r2SCAN run on TiNiPdCu in I-4m2 finished: energy above the convex hull = 35 meV/atom, cohesive energy = 4.74 eV/atom, density of states at the Fermi energy = 0.43 per eV per atom, band value of the electronic specific heat coefficient = 4.08 mJ/(mol K²), crystal density = 8.86 g cm⁻³
r2SCAN run on Ru2AgZn9 in P4/mmm finished: energy above the convex hull = 41 meV/atom, cohesive energy = 2.50 eV/atom, density of states at the Fermi energy = 0.32 per eV per atom, band value of the electronic specific heat coefficient = 9.1 mJ/(mol K²), crystal density = 8.96 g cm⁻³
r2SCAN run on La₂NiIn in P4/mmm, no. 123 finished: energy above the convex hull = 85 meV/atom, cohesive energy = 4.12 eV/atom, density of states at the Fermi energy = 0.68 per eV per atom, band value of the electronic specific heat coefficient = 6.44 mJ/(mol K²), crystal density = 7.13 g cm⁻³
r2SCAN run on Ra₂ZnPoO₆ in Fm3̄m, no. 225 finished: energy above the convex hull = 0.0 meV/atom, cohesive energy = 4.27 eV/atom, density of states at the Fermi energy = 0.03 per eV per atom, band value of the electronic specific heat coefficient = 0.8 mJ/(mol K²), crystal density = 9.14 g cm⁻³, formation enthalpy with spin-orbit coupling = -1.835 eV/atom
r2SCAN run on Nb2CoIr9 in P4/mmm finished: energy above the convex hull = 35 meV/atom, cohesive energy = 7.23 eV/atom, density of states at the Fermi energy = 0.59 per eV per atom, band value of the electronic specific heat coefficient = 16.7 mJ/(mol K²), crystal density = 18.91 g cm⁻³, formation enthalpy with spin-orbit coupling = -0.417 eV/atom
r2SCAN run on TaRh₄Zn₃ in P4/mmm, no. 123 finished: energy above the convex hull = 0.0 meV/atom, cohesive energy = 4.90 eV/atom, density of states at the Fermi energy = 0.20 per eV per atom, band value of the electronic specific heat coefficient = 3.76 mJ/(mol K²), crystal density = 11.8 g cm⁻³, formation enthalpy with spin-orbit coupling = -0.637 eV/atom
r2SCAN run on La₄Y₁₁S₂₂ in C2/m, no. 12 finished: energy above the convex hull = 0.0 meV/atom, cohesive energy = 5.87 eV/atom, density of states at the Fermi energy = 0.07 per eV per atom, band value of the electronic specific heat coefficient = 6.3 mJ/(mol K²), crystal density = 4.13 g cm⁻³
r2SCAN run on Sc₅Ge₂As in I4/mcm, no. 140 finished: energy above the convex hull = 102 meV/atom, cohesive energy = 4.77 eV/atom, density of states at the Fermi energy = 0.74 per eV per atom, band value of the electronic specific heat coefficient = 13.92 mJ/(mol K²), crystal density = 4.61 g cm⁻³
r2SCAN run on Sr₂PdGa₂ in C2/m, no. 12 finished: energy above the convex hull = 44 meV/atom, cohesive energy = 3.27 eV/atom, density of states at the Fermi energy = 0.60 per eV per atom, band value of the electronic specific heat coefficient = 7.05 mJ/(mol K²), crystal density = 5.33 g cm⁻³
r2SCAN run on Mn₃Te₂Se₂ in C2/m, no. 12 finished: energy above the convex hull = 68 meV/atom, cohesive energy = 3.40 eV/atom, density of states at the Fermi energy = 0.43 per eV per atom, band value of the electronic specific heat coefficient = 7.07 mJ/(mol K²), crystal density = 5.88 g cm⁻³, formation enthalpy with spin-orbit coupling = -0.642 eV/atom
r2SCAN run on AgAuSn in R3̄m, no. 166 finished: energy above the convex hull = 75 meV/atom, cohesive energy = 3.20 eV/atom, density of states at the Fermi energy = 0.28 per eV per atom, band value of the electronic specific heat coefficient = 2.01 mJ/(mol K²), crystal density = 10.78 g cm⁻³, formation enthalpy with spin-orbit coupling = -0.019 eV/atom
r2SCAN run on ScZrPt2 in Cmcm finished: energy above the convex hull = 30 meV/atom, cohesive energy = 6.50 eV/atom, density of states at the Fermi energy = 0.53 per eV per atom, band value of the electronic specific heat coefficient = 5.04 mJ/(mol K²), crystal density = 11.88 g cm⁻³, formation enthalpy with spin-orbit coupling = -1.219 eV/atom
r2SCAN run on Ca3Al2 in C2/c finished: energy above the convex hull = 18 meV/atom, cohesive energy = 2.91 eV/atom, density of states at the Fermi energy = 0.56 per eV per atom, band value of the electronic specific heat coefficient = 6.60 mJ/(mol K²), crystal density = 1.99 g cm⁻³; vs measured: Ca3Al2 (amorphous): Sommerfeld coefficient = 1.97 ×10⁻⁴ k_B/K per atom (low-temperature specific heat), density = 1.96 g/cm³
r2SCAN run on Y₂Ni₄SbAs₃ in P4̄m2, no. 115 finished: energy above the convex hull = 126 meV/atom, cohesive energy = 4.55 eV/atom, density of states at the Fermi energy = 0.49 per eV per atom, band value of the electronic specific heat coefficient = 11.7 mJ/(mol K²), crystal density = 7.54 g cm⁻³, formation enthalpy with spin-orbit coupling = -0.746 eV/atom
r2SCAN run on NaLi₂In₆ in Immm, no. 71 finished: energy above the convex hull = 19 meV/atom, cohesive energy = 2.32 eV/atom, density of states at the Fermi energy = 0.25 per eV per atom, band value of the electronic specific heat coefficient = 5.22 mJ/(mol K²), crystal density = 5.58 g cm⁻³
r2SCAN run on Mg₂Au₄InSn in R3̄m, no. 166 finished: energy above the convex hull = 86 meV/atom, cohesive energy = 3.19 eV/atom, density of states at the Fermi energy = 0.27 per eV per atom, band value of the electronic specific heat coefficient = 5.04 mJ/(mol K²), crystal density = 11.67 g cm⁻³, formation enthalpy with spin-orbit coupling = -0.341 eV/atom
r2SCAN run on LaIn₂Ga in P4/mmm, no. 123 finished: energy above the convex hull = 92 meV/atom, cohesive energy = 3.43 eV/atom, density of states at the Fermi energy = 0.53 per eV per atom, band value of the electronic specific heat coefficient = 5.00 mJ/(mol K²), crystal density = 7.16 g cm⁻³
r2SCAN run on W₅Rh₆Pt in Immm, no. 71 finished: energy above the convex hull = 66 meV/atom, cohesive energy = 6.69 eV/atom, density of states at the Fermi energy = 0.54 per eV per atom, band value of the electronic specific heat coefficient = 15.2 mJ/(mol K²), crystal density = 16.42 g cm⁻³, formation enthalpy with spin-orbit coupling = -0.164 eV/atom
r2SCAN run on Ta₂Nb₄Mo in P1̄, no. 2 finished: energy above the convex hull = 37 meV/atom, cohesive energy = 6.78 eV/atom, density of states at the Fermi energy = 1.16 per eV per atom, band value of the electronic specific heat coefficient = 19.11 mJ/(mol K²), crystal density = 11.16 g cm⁻³, formation enthalpy with spin-orbit coupling = -0.032 eV/atom
r2SCAN run on Mg₆RhIn₂ in P6̄2m, no. 189 finished: energy above the convex hull = 3 meV/atom, cohesive energy = 2.53 eV/atom, density of states at the Fermi energy = 0.29 per eV per atom, band value of the electronic specific heat coefficient = 6.21 mJ/(mol K²), crystal density = 4.27 g cm⁻³
r2SCAN run on LuFe4Ge2 in Pnnm finished: energy above the convex hull = 28 meV/atom, cohesive energy = 4.67 eV/atom, density of states at the Fermi energy = 0.45 per eV per atom, band value of the electronic specific heat coefficient = 7.35 mJ/(mol K²), crystal density = 8.82 g cm⁻³
r2SCAN run on La₅Ge₃C in P6₃/mcm, no. 193 finished: energy above the convex hull = 97 meV/atom, cohesive energy = 5.05 eV/atom, density of states at the Fermi energy = 0.96 per eV per atom, band value of the electronic specific heat coefficient = 20.43 mJ/(mol K²), crystal density = 6.23 g cm⁻³
r2SCAN+rVV10 run on CoPdSb₆ in C2/m, no. 12 finished: energy above the convex hull = 31 meV/atom, cohesive energy = 3.45 eV/atom, density of states at the Fermi energy = 0.41 per eV per atom, band value of the electronic specific heat coefficient = 7.76 mJ/(mol K²), crystal density = 7.54 g cm⁻³, formation enthalpy with spin-orbit coupling = -0.174 eV/atom
r2SCAN run on Y₂Sc₂Ge₂C in I4/mmm, no. 139 finished: energy above the convex hull = 0.0 meV/atom, cohesive energy = 5.53 eV/atom, density of states at the Fermi energy = 0.06 per eV per atom, band value of the electronic specific heat coefficient = 0.91 mJ/(mol K²), crystal density = 4.86 g cm⁻³